Calculated properties

Within r²SCAN, HfPtAl [P-62m] is found to have a volume of the conventional unit cell of 155.9 Å³, a number of atoms in the cell of 9 and a volume per atom of 17.32 Å³.
Within r²SCAN, Ba2IrSe6Sr [No. 225] is found to have a unit cell volume (40 atoms) of 1199 Å³.
HfSnSe4 [P-3m1] was studied in PBE+D3(BJ), where its volume of the unit cell equals 150.1 Å³ and its number of formula units Z equals 1.
CeAgCuGe2 [I-4m2] was studied in MACE-MPA-0 (machine-learned potential), where its volume of the conventional unit cell equals 192.3 Å³, its number of atoms in the cell equals 10 and its volume per atom equals 19.23 Å³.
Within r²SCAN, CoHf4Pt [No. 97] is found to have a unit cell volume (12 atoms) of 227.6 Å³.
Al4N2PAs [I-42m] was studied in r²SCAN, where its unit-cell volume (16 atoms) equals 243.3 Å³.
Within r2SCAN+SOC, VW [No. 65] is found to have a unit-cell volume (Z = 2) of 58.41 Å³ and a volume per atom of 14.60 Å³.
Within r2SCAN+rVV10, NaPSr [No. 189] is found to have a unit cell volume of 225.5 Å³ and a number of formula units Z of 3.
Within r²SCAN, AlErO3 [No. 63] is found to have a unit cell volume (Z = 4) of 198.6 Å³.
CdS3Zn2 [No. 9] was studied in Stillinger-Weber (force field), where its cell volume equals 512.7 Å³ and its number of atoms in the cell equals 24.
Within WC, Fe3Ta [No. 225] is found to have a unit cell volume (16 atoms) of 199.5 Å³.
Within PBE, cubic perovskite SrTaO3 [Pm-3m] is found to have a unit cell volume of 67.19 Å³ and a number of formula units Z of 1.